First-principles data

PtBa2S3 [Immm, orthorhombic]; r2SCAN+rVV10; distance between the nearest platinum and sulfur atoms: 2.36 angstrom; distance between the nearest barium and sulfur atoms: 3.12 angstrom
NiHo5Sb2 [Pnma, orthorhombic]; r2SCAN+rVV10; distance between the nearest holmium and nickel atoms: 2.69 angstrom; distance between the nearest holmium and antimony atoms: 3.06 angstrom
NpPtRbS3 [Cmcm, orthorhombic]; r2SCAN+rVV10; distance between the nearest platinum and sulfur atoms: 2.36 angstrom; distance between the nearest neptunium and sulfur atoms: 2.72 angstrom; distance between the nearest rubidium and sulfur atoms: 3.31 angstrom
SrCaAgAu [F-43m]; r²SCAN; distance between the nearest calcium and silver atoms: 3.24 angstrom; distance between the nearest calcium and gold atoms: 3.24 angstrom; distance between the nearest strontium and silver atoms: 3.24 angstrom
α-iron(III) fluoride; r2SCAN+U; distance between the nearest iron and fluorine atoms: 1.93 angstrom
Rb3TlOs2O8 [P-3m1]; r²SCAN; distance between the nearest osmium and oxygen atoms: 1.76 angstrom; distance between the nearest thallium and oxygen atoms: 2.68 angstrom; distance between the nearest rubidium and oxygen atoms: 2.70 angstrom
BiNa2KCl6 [R3, rhombohedral]; r2SCAN+rVV10; distance between the nearest bismuth and chlorine atoms: 2.70 angstrom; distance between the nearest sodium and chlorine atoms: 2.74 angstrom; distance between the nearest potassium and chlorine atoms: 3.03 angstrom
Hf2Rh3Zn [P-3m1]; r²SCAN; distance between the nearest hafnium and rhodium atoms: 2.62 angstrom; distance between the nearest rhodium and zinc atoms: 2.67 angstrom
C12H11N3O3 [P-1, triclinic]; r2SCAN+rVV10; distance between the nearest carbon and hydrogen atoms: 1.08 angstrom; distance between the nearest carbon and oxygen atoms: 1.23 angstrom; distance between the nearest oxygen and nitrogen atoms: 1.23 angstrom; distance between the nearest carbon and nitrogen atoms: 1.31 angstrom; NN C–C separation: 1.37 angstrom
Ga3AuHf2 [Cm, monoclinic]; r²SCAN; distance between the nearest gold and gallium atoms: 2.50 angstrom; NN Ga–Ga separation: 2.50 angstrom; distance between the nearest hafnium and gallium atoms: 2.87 angstrom
Cr3Sr4O9 [P1, triclinic]; r2SCAN+U; distance between the nearest chromium and oxygen atoms: 1.89 angstrom; distance between the nearest strontium and oxygen atoms: 2.40 angstrom
ZnAuZr2 [I4/mmm, tetragonal]; r²SCAN; distance between the nearest zirconium and gold atoms: 2.97 angstrom; distance between the nearest zirconium and zinc atoms: 2.97 angstrom
CrTi2 [I4/mmm, tetragonal]; r²SCAN; distance between the nearest titanium and chromium atoms: 2.77 angstrom
Ga3Co [P4_2/mnm, tetragonal]; r²SCAN; distance between the nearest cobalt and gallium atoms: 2.33 angstrom
SnPb2S4 [Cmmm, orthorhombic]; r2SCAN+rVV10; distance between the nearest tin and sulfur atoms: 2.57 angstrom; distance between the nearest lead and sulfur atoms: 2.93 angstrom
ordered Mg0.5Zn0.5TiO3 [R3, rhombohedral]; r²SCAN; distance between the nearest titanium and oxygen atoms: 1.86 angstrom; distance between the nearest zinc and oxygen atoms: 2.02 angstrom; distance between the nearest magnesium and oxygen atoms: 2.05 angstrom
IrCa2SrO5 [Immm, orthorhombic]; r²SCAN; distance between the nearest iridium and oxygen atoms: 1.87 angstrom; distance between the nearest calcium and oxygen atoms: 2.27 angstrom; distance between the nearest strontium and oxygen atoms: 2.82 angstrom
NiCsSbCl6 [P312, trigonal]; r2SCAN+U+rVV10; distance between the nearest nickel and chlorine atoms: 2.43 angstrom; distance between the nearest antimony and chlorine atoms: 2.66 angstrom; distance between the nearest cesium and chlorine atoms: 3.42 angstrom
YScMn2Ge2C [Cm]; r²SCAN; distance between the nearest manganese and carbon atoms: 1.88 angstrom; distance between the nearest manganese and germanium atoms: 2.43 angstrom; distance between the nearest scandium and carbon atoms: 2.44 angstrom; distance between the nearest yttrium and carbon atoms: 2.56 angstrom
PuPa2Li3Se6 [C2/m, monoclinic]; r²SCAN; distance between the nearest lithium and selenium atoms: 2.79 angstrom; distance between the nearest protactinium and selenium atoms: 2.90 angstrom; distance between the nearest plutonium and selenium atoms: 2.95 angstrom
ScPd6Bi [P4/mmm]; r²SCAN; NN Pd–Pd separation: 2.80 angstrom; distance between the nearest scandium and palladium atoms: 2.80 angstrom; distance between the nearest palladium and bismuth atoms: 2.85 angstrom
Ni2BaAsP [I4mm, tetragonal]; r²SCAN; distance between the nearest nickel and phosphorus atoms: 2.23 angstrom; distance between the nearest nickel and arsenic atoms: 2.34 angstrom; distance between the nearest barium and arsenic atoms: 3.40 angstrom
Mg2Al2Te2S3 [P-3m1]; r2SCAN+rVV10; distance between the nearest aluminum and sulfur atoms: 2.17 angstrom; distance between the nearest magnesium and sulfur atoms: 2.60 angstrom; distance between the nearest aluminum and tellurium atoms: 2.62 angstrom
Ga2NiLa [Cmmm, orthorhombic]; r²SCAN; distance between the nearest nickel and gallium atoms: 2.43 angstrom; distance between the nearest lanthanum and gallium atoms: 3.23 angstrom
AgTe3 [I4/mmm, tetragonal]; r2SCAN+rVV10; distance between the nearest silver and tellurium atoms: 2.93 angstrom; NN Te–Te separation: 3.02 angstrom
Sn2AgPdSr [I-4m2, tetragonal]; r²SCAN; distance between the nearest silver and tin atoms: 2.71 angstrom; distance between the nearest palladium and tin atoms: 2.71 angstrom; distance between the nearest strontium and palladium atoms: 3.63 angstrom
Sr2YCu2CoO7 [Fmmm]; r2SCAN+U; distance between the nearest cobalt and oxygen atoms: 1.82 angstrom; distance between the nearest copper and oxygen atoms: 1.92 angstrom; distance between the nearest strontium and oxygen atoms: 2.37 angstrom; distance between the nearest yttrium and oxygen atoms: 2.38 angstrom
PtPS4 [P-1, triclinic]; r2SCAN+rVV10; distance between the nearest phosphorus and sulfur atoms: 2.03 angstrom; distance between the nearest platinum and sulfur atoms: 2.28 angstrom
TiZnRb2S4 [Fddd, orthorhombic]; r2SCAN+rVV10; distance between the nearest titanium and sulfur atoms: 2.26 angstrom; distance between the nearest zinc and sulfur atoms: 2.34 angstrom; distance between the nearest rubidium and sulfur atoms: 3.46 angstrom
PbCa5Te6 [C2/m, monoclinic]; r2SCAN+rVV10; distance between the nearest calcium and tellurium atoms: 3.15 angstrom; distance between the nearest lead and tellurium atoms: 3.23 angstrom
silver fluoride [Cmcm, orthorhombic]; r²SCAN; distance between the nearest silver and fluorine atoms: 2.45 angstrom
AgBa3As4 [Immm, orthorhombic]; r2SCAN+rVV10; NN As–As separation: 2.45 angstrom; distance between the nearest silver and arsenic atoms: 2.69 angstrom; distance between the nearest barium and arsenic atoms: 3.29 angstrom